Calculated properties

compound; symmetry; method; calculated band-gap energy [eV]
tetragonal Rh4Pd2Sn2B; I4/mmm; r2SCAN; 0.0